DFT results

[r2SCAN+rVV10] Ba3Sn2As4 (space group P21/c): hydrostatic pressure coefficient of the energy gap = -22.6 meV/GPa, calculated hydrostatic deformation potential of the gap (dE_g/dlnV) = 0.90 eV, calculated aV (lowest direct gap) = 0.96 eV, bulk modulus = 39.8 GPa
[HSE06] Hg7MoAs7P6 (space group R3, #146): calculated energy gap = 0.39 eV
[r2SCAN+rVV10] ordered ZnTe0.8Se0.2(01-11) (space group P3m1, #156) (remark: perhaps lowered by a distortion): E_surf = 0.47 J/m²
[r2SCAN+U] Rb3Ce(AsO4)2 (space group P-3m1): me* (∥ ab) = 10 m_0
[r2SCAN+rVV10 shifted to the HSE06 gap] In2Se5 (space group C2/c, #15): calculated absorption edge offset above Eg = 0.10 eV, absorption threshold for vertical transitions at α = 10 μm⁻¹ = 2.72 eV, absorption coefficient at 589 nm from direct transitions = 2.1 per μm, ideal solar cell efficiency η (thickness L = 0.5 μm, direct absorption) = 21.6 %
[HSE12s] Co5Fe(10-10) (space group P-3m1, #164), slab thickness = 10.2 Å (remark: doubtful: it includes the strain energy of another functional's geometry): E_surf = 2.86 J/m²
[r2SCAN with HSE06 band edges] Ti3Bi4O12 (space group Pc, #7), Sn-on-Bi substitution, at (0.45, 0.25, 0.74) on Wyckoff site 2a, growth optimized to form this defect: defect formation energy at the valence band maximum (q = +1) = -1.10 eV, defect formation energy at the valence band maximum (q = 0) = 1.76 eV, defect formation energy at the valence band maximum (q = -1) = 3.76 eV
[r2SCAN] PdMoZr2 (space group P4/mmm, #123), keeping the Ti2MoPd lattice: mean distance to the closest neighbouring atom = 2.717 Å, avg. NN distance at the Zr site (14 neighbors) = 2.909 Å
[r2SCAN] Sr2SeO4F2 (space group C2/c, #15), at a temperature of 300 K: lattice thermal conductivity κL of an individual 100 nm crystallite along the a axis = 1.6 W/m-K, intragrain lattice thermal conductivity along b for a grain size of 100 nm = 1.8 W/m-K, intragranular κ_lat along the c axis (grain size 100 nm) = 2.0 W/m-K
[r2SCAN] In2Cu2La (space group C2/m, #12): stiffness coefficient c46 = 13.3 GPa
[r2SCAN+rVV10] orthorhombic MgSiN2 (010)/c-BN (110): work of separation (WoS) = 1.15 J/m², shortest nearest-neighbour distance across the interface = 1.41 Å, interface dipole (ID) = -1.80 eV
[r2SCAN+U] NaFeSO4F (space group C2/c, #15): formation energy per atom = -2.01 eV atom⁻¹
[r2SCAN+rVV10] Pd2OCl2 (space group I41/amd), neutral Cl vacancy, 30-atom cell: net spin magnetisation per cell = 1 μB, largest local spin magnetic moment μ_spin = 0.220 μB
[r2SCAN] In8Mg (space group I4/mmm, #139): shear modulus G = 7 GPa, modulus of elasticity = 20 GPa
[HSE12] ULi2Te3 (space group C2/m, #12): largest local spin magnetic moment μ_spin = 2.030 μB
[r2SCAN] Cs4As2O7 (space group C2, #5): mean atomic volume = 21.9 Å³/atom
[r2SCAN] AlIr2O6 (space group P21/c), (011) surface: E_surf = 1.91 J/m²
[r2SCAN+rVV10] ScRbTe2 (space group R-3m, #166): mean atomic volume = 33.8 Å³/atom
[r2SCAN shifted to the HSE06 gap] TiLu2O5 (space group Cmcm, #63): absorption threshold for vertical transitions at α = 1 μm⁻¹ = 5.01 eV, calculated absorption edge offset above Eg = 0.21 eV, absorption threshold for vertical transitions at α = 10 μm⁻¹ = 5.21 eV, absorption coefficient at 589 nm from direct transitions = 0.00 per μm, ideal solar cell efficiency η (thickness L = 0.5 μm, direct absorption) = 0.0 %
[r2SCAN with HSE06 band edges] K2Pb(SO4)2 (space group R-3m), F on O's site, site 6c at 0 0 0.33, in the growth that favours it most: defect formation energy with EF halfway between the VBM and CBM = 1.18 eV
[r2SCAN] BeCu2GeS4 (space group I-42m, #121): ordinary index of refraction no (E ⊥ c) = 2.746, refractive index for light polarized along the c axis = 2.911
[r2SCAN] Ca2BaSeO6 (space group R-3, #148), +1% biaxial strain parallel to (0001): static dielectric constant = 13.7
[r2SCAN+rVV10] C16H22N4NiO10S2 (space group P-1, #2): hole effective mass mh* at 4° from [100] = 46 m_0
[HSE06] Hg4Pb2Se3S3 (space group P1, #1) (remark: doubtful: it relaxed to a cell whose proportions differ from the given one's by over 8%): mean atomic volume = 30.5 Å³/atom
[r2SCAN+rVV10] Ir3YB (space group Pm-3m, #221): bulk modulus = 243 GPa
[HSE06+SOC] ordered Mg0.4Cd0.6Se (space group I-4m2, #119), n-type carriers: Seebeck coefficient at 900 K and a carrier concentration of 1e+18 cm⁻³ = -405 uV/K, Seebeck coefficient at 900 K and a carrier concentration of 1e+19 cm⁻³ = -216 uV/K, Seebeck coefficient at 900 K and a carrier concentration of 1e+20 cm⁻³ = -72 uV/K
[r2SCAN] Sr2CaAl2P4 (space group C2/m): hole effective mass at 9° from the normal to the ab plane = 0.37 m_0, b-axis hole effective mass = 0.96 m_0, hole effective mass mh* at 9° from [100] = 1.1 m_0
[r2SCAN+U] Ti15VO24 (space group P1): stiffness coefficient c24 = 2.6 GPa, stiffness coefficient c25 = -4.6 GPa, stiffness coefficient c26 = -2.0 GPa, stiffness coefficient c34 = -0.2 GPa, stiffness coefficient c35 = -2.7 GPa, stiffness coefficient c36 = -3.2 GPa
[r2SCAN] InCa(1 0 0) (space group Pm-3m, #221), terminated by Ca over In: work function = 2.78 eV
[r2SCAN+rVV10] Np2LiRb2Se6 (space group C2/m, #12): me* along b = 1.9 m_0, me* along a = 3.1 m_0
[r2SCAN] Rh6NiCr2 (space group Fmmm, #69): Cr 3d contribution to N(EF) in states per eV per Cr atom = 0.78, Ni 3d contribution to N(EF) in states per eV per Ni atom = 0.84, Rh 4d contribution to N(EF) in states per eV per Rh atom = 0.86
[r2SCAN] Cr3C (space group Cmcm, #63): plasma energy ħω_p = 2.48 eV, RMS Fermi velocity = 1.82 ×10⁵ m/s, ρ0λ product = 15.8 ×10⁻¹⁶ Ω m², smallest principal plasma frequency = 1.06 eV, ωp,max = 3.43 eV, ρ0λ along the best axis = 9.01 ×10⁻¹⁶ Ω m²